Computed values

Cu2HgSiSe4 [Pmn21], conduction-band electrons
functional: r²SCAN with spin–orbit coupling
remark: The undoped crystal's own electrons and holes change the coefficient by 10 μV/K or more up to 10¹⁸ per cm³ at 600 K and up to 10¹⁹ at 900 K, and the second set's often at heavier doping and lower temperature too. Those values hang on the gap, and on giving electrons and holes the same relaxation time. r2SCAN usually makes a gap too narrow. HSE06 gives these bands a gap of 1.01 eV
maximum PF/τ at 600 K with a Seebeck coefficient of at least 100 μV/K in magnitude: 3.0 ×10¹⁰ W/(m K² s)
maximum PF/τ at 900 K with a Seebeck coefficient of at least 100 μV/K in magnitude: 7.8 ×10¹⁰ W/(m K² s)

ZnWN2 [P63/mmc], positive charge carriers (holes)
functional: r²SCAN with spin–orbit coupling
remark: The undoped crystal's own electrons and holes change the coefficient by 10 μV/K or more up to 10¹⁸ per cm³ at 600 K and up to 10¹⁹ at 900 K, and the second set's often at heavier doping and lower temperature too. Those values, of which some even have their sign reversed, hang on the gap, and on giving electrons and holes the same relaxation time. r2SCAN usually makes a gap too narrow. HSE06 gives these bands a gap of 0.95 eV
maximum power factor per unit relaxation time (PF/τ) at 300 K: 3.2 ×10¹⁰ W/(m K² s)
maximum power factor per unit relaxation time (PF/τ) at 600 K: 10 ×10¹⁰ W/(m K² s)
maximum power factor per unit relaxation time (PF/τ) at 900 K: 19 ×10¹⁰ W/(m K² s)